First-principles data

β-Ba2TiO4, nitrogen incorporated on the oxygen sublattice, site multiplicity 4, Wyckoff letter e, coordinates 0.28 0.01 0.57; r²SCAN with HSE06 band edges (remark: further charges may be stable); acceptor ionization energy (0/−1) 2.54 eV; trap depth Ec − Et (0/−1) 3.20 eV
amorphous HfAl2O5, H on O's site, mean over sites; r2SCAN (remark: the same calculation in HSE06 failed its lab check; a learned potential made the glass); trap level Et − Ev (+1/0) 4.03 eV; acceptor ionization energy (0/−1) 4.01 eV; trap level Et − Ev (+1/−1) 4.02 eV
WMoSe2S2 in No. 187, rhenium incorporated on the molybdenum sublattice; r²SCAN+rVV10 with HSE06 band edges; trap level Et − Ev (+1/0) 1.21 eV; donor ionization energy (+1/0) 0.05 eV
SrZr4(AsO4)6 in No. 148, silicon incorporated on the arsenic sublattice; r²SCAN with HSE06 band edges (remark: further charges may be stable); acceptor ionization energy (0/−1) 1.47 eV; trap depth Ec − Et (0/−1) 4.94 eV
CaGe2O5 in No. 2, oxygen interstitial; r²SCAN with HSE06 band edges (remark: further charges may be stable); acceptor ionization energy (0/−1) 2.77 eV; trap depth Ec − Et (0/−1) 1.85 eV; trap level Et − Ev (−1/−2) 2.99 eV; trap depth Ec − Et (−1/−2) 1.63 eV
LaSb3O9 in No. 63, vacancy on the oxygen sublattice, site multiplicity 16, Wyckoff letter h, frac. coords 0.2 0.11 0.1; HSE06 (remark: further charges may be stable); trap level Et − Ev (+2/0) 2.36 eV; trap depth Ec − Et (+2/0) 1.16 eV
ordered Sr0.5Ca0.5O in No. 141, lithium incorporated on the strontium sublattice; r²SCAN with HSE06 band edges (remark: further charges may be stable); acceptor ionization energy (0/−1) 0.95 eV; trap depth Ec − Et (0/−1) 4.07 eV
orthorhombic perovskite LaTmO3, zirconium incorporated on the lanthanum sublattice; DD-RSH-CAM (remark: 4f levels left out); trap level Et − Ev (+1/0) 5.80 eV; donor ionization energy (+1/0) 1.95 eV; trap level Et − Ev (−2/−3) 6.65 eV; trap depth Ec − Et (−2/−3) 1.09 eV